Computed values

Q: What does r²SCAN give for monoclinic BiGeF7 in P21, #4?
A: The elastic constant C11 is 53.9 GPa, the elastic constant C12 is 30.2 GPa, the elastic constant C13 is 32.1 GPa, the elastic constant C22 is 55.1 GPa, the elastic constant C23 is 19.5 GPa and the elastic constant C33 is 128 GPa.

Task: estimate the r²SCAN result for orthorhombic BaCaGaGe in Amm2, #38.
Answer: Drude plasma frequency 2.16 eV, root mean square (RMS) electron velocity on the Fermi surface 4.04 ×10⁵ m/s, ρ0λ product 43.7 ×10⁻¹⁶ Ω m², minimum unscreened plasma frequency 0.72 eV, maximum Drude plasma frequency 3.27 eV and resistivity–mean free path product along the best axis 19.3 ×10⁻¹⁶ Ω m²

Task: estimate the r²SCAN result for orthorhombic V4Ni2P3 in Amm2, #38.
Answer: slope of ln(magnetic moment) vs. ln(volume) 5.22 and bulk modulus −V(∂P/∂V) 190 GPa

Task: estimate the r2SCAN+rVV10 with HSE06 band edges result for a S interstitial in monoclinic Sn2TeS3 in C2/m, #12 (optimal growth conditions for forming the defect) (remark: further charges may be stable).
Answer: defect formation energy of the 0 charge state for EF at the valence band edge 0.92 eV

Task: estimate the r2SCAN+rVV10 result for monoclinic AgZnInSe3 in Cm, #8.
Answer: elastic constant C11 94.7 GPa, elastic constant C12 37.9 GPa, elastic constant C13 46.2 GPa, elastic constant C22 83.9 GPa, elastic constant C23 47.0 GPa and elastic constant C33 81.1 GPa

Q: What does HSE06 give for La2ZnIn in Pmm2?
A: The E_form is -0.47 eV per atom.

Task: estimate the r²SCAN result for tetragonal La2Pd5Sn in I4mm, #107.
Answer: V/N 21.1 A^3/atom

Q: What does r²SCAN give for AlTaO4 in Pbcn (at 600 K)?
A: The percentage ratio of third-order to harmonic forces under classical thermal sampling is 18, the percent 4-phonon contribution to τ⁻¹ of heat-carrying phonons is 8 and the coherences' conductivity κC as a percentage of total lattice thermal conductivity is 18.

Q: What does PBEsol give for a (100)-oriented slab of Zr2AlSi2 (ca. 8 Å thick, in the ordered crystal's own setting, outermost Al sites occupied by Ga)?
A: The E_vac − EF is 4.15 eV.

Q: What does r2SCAN+rVV10 give for C9H13EuN4O9 in P-1?
A: The elastic constant C24 is -6.3 GPa, the elastic constant C25 is 1.5 GPa, the elastic constant C26 is 16.5 GPa, the elastic constant C34 is -13.9 GPa, the elastic constant C35 is 13.8 GPa and the elastic constant C36 is -3.3 GPa.

Q: What does r²SCAN give for monoclinic HfPd2Au2 in C2/m, #12?
A: The electric field gradient asymmetry η at the hafnium nucleus is 0.58.

Task: estimate the r²SCAN result for the (100) surface of MnGa in Pnma.
Answer: E_surf 1.17 J m⁻²

Task: estimate the PET-MAD-S 1.6+D3(BJ) (machine-learned potential) result for monoclinic BaAsBS4 in C2/m, #12.
Answer: GH 9.61 GPa, E_Hill 25.83 GPa, Voigt-Reuss-Hill Poisson ratio ν_VRH 0.344, longitudinal wave velocity of the polycrystalline aggregate 3.474 km s⁻¹, polycrystalline shear wave velocity 1.696 km s⁻¹ and Debye characteristic temperature from elastic data 194.2 K

Q: What does HSE06 give for triclinic In12C2P3N in P1, #1 ((001) biaxial strain, ε = +1.2%)?
A: The computed VBM–CBM gap is 0.00 eV.

Q: What does r²SCAN give for hexagonal BaNi2Al9 in P6/mmm, #191 (remark: without LO-TO splitting)?
A: The highest-frequency Γ mode without LO–TO splitting is 450 1/cm.

Task: estimate the MEAM (force field) result for orthorhombic FeCo2Ni5 in Cmmm, #65.
Answer: GH 88.54 GPa, E_Hill 230.9 GPa, highest Γ-point phonon frequency of the simulation cell 315.3 1/cm, mixing energy relative to Co3Ni5 and Fe3Ni5 in the Cmmm structure 0.192 meV per atom, Voigt-Reuss-Hill Poisson ratio ν_VRH 0.304 and longitudinal wave velocity of the polycrystalline aggregate 6.006 km s⁻¹

Task: estimate the LDA result for rhombohedral K2ScInCl6 in R-3, #148.
Answer: E_form -1.97 eV per atom

Task: estimate the r2SCAN+rVV10 result for In(101) on Mo2N(101) (anti-anatase structure).
Answer: work of separation 2.03 J m⁻², Wad (capped at 2γ_metal) 1.03 J m⁻², wetting angle 0 ° and interfacial distance 1.86 Å

Task: estimate the vdW-DF3-opt2 result for zinc blende gallium(III) antimonide.
Answer: lattice parameter along the a axis 6.168 Å
In the lab, it shows a = 6.095 Å (zincblende).

Task: estimate the r2SCAN+rVV10 shifted to the HSE06 gap result for monoclinic holmium tribromide in C2/m, #12 (remark: 4f levels left out).
Answer: direct absorption onset at α = 1 μm⁻¹ 5.28 eV, computed E_onset − Eg 0.40 eV, direct absorption onset at α = 10 μm⁻¹ 5.49 eV, direct-transition absorption coefficient α(589 nm) 0.00 per μm and limiting efficiency of a 0.5-micrometre-thick solar cell based on the direct absorption spectrum 0.0 %

Task: estimate the r²SCAN result for the (010) triclinic Ag2CdZn3Ga2S8 surface in P1, #1 (Zn2S-terminated, with S beneath, from the bulk band edges).
Answer: surface electron affinity (EA) 4.29 eV

Task: estimate the r²SCAN result for tetragonal Hf4GaGe7 in I-4m2, #119.
Answer: ε2 at 3 eV excluding the intraband (Drude) term 22 and ε2 at 5 eV excluding the intraband (Drude) term 14

Task: estimate the r2SCAN+rVV10 result for amorphous Ge22S65Se13 (remark: a learned potential made the glass).
Answer: electronic contribution to the dielectric constant 4.68 and relative permittivity εr (static) 5.86

Q: What does PET-OMat-S (machine-learned potential) give for trigonal CoIrF6 in P-3, #147?
A: The GH is 25.16 GPa, the E_Hill is 59.89 GPa, the highest Γ-point phonon frequency of the simulation cell is 586.9 1/cm, the total energy with respect to the R-3-ordered phase is 79.05 meV per atom, the Voigt-Reuss-Hill Poisson ratio ν_VRH is 0.190 and the longitudinal wave velocity of the polycrystalline aggregate is 3.362 km s⁻¹.

Task: estimate the r²SCAN result for orthorhombic ScCu6Al6 in Immm, #71.
Answer: dip position in the reflection spectrum 420 nm and R at the reflectance dip 54 %

Task: estimate the r²SCAN result for orthorhombic Nb2WMo2 in Cmcm, #63.
Answer: energy width ΔE of the hyperbolic window 0.00 eV and interband ε2 averaged over 800–2500 nm 39

Q: What does r2SCAN+U give for rhombohedral Mg3MnO4 in R-3m, #166?
A: The theoretical density is 4.10 g cm⁻³ and the ΔE vs. competing phases is 13 meV per atom.

Task: estimate the r²SCAN result for Y5Bi3 in Pnma.
Answer: elongation ratio of the Wulff shape 1.03, flatness of the equilibrium crystal shape 1, surface area fraction of the dominant form on the equilibrium crystal shape 34 %, weighted surface energy γ̄ (Wulff shape) 0.84 J m⁻², E_form (5 nm NP) -0.672 eV per atom and sphericity Ψ of the equilibrium particle shape 0.96

Task: estimate the r2SCAN+rVV10 result for cubic ScB12 (100) on cubic ZrN (100).
Answer: work of separation 2.79 J m⁻², shortest distance across the interface 1.59 Å and Φ(film) − Φ(substrate) 2.80 eV

Task: estimate the r2SCAN shifted to the HSE06 gap result for monoclinic Sc2GeO5 in C2/c, #15.
Answer: n∞ 1.85, optical permittivity ε_opt 3.42, 589 nm refractive index 1.88, long-wavelength refractive-index anisotropy 0.020, 589 nm birefringence 0.020 and Abbe number 45

Q: What does r²SCAN give for cubic NaReF6 in Fm-3m, #225?
A: The V/N is 17.9 A^3/atom.

Q: What does r2SCAN + spin-orbit coupling give for cubic trivanadium silicide?
A: The orbital moment μL of V for spins parallel to the a axis is -0.004 μ_B.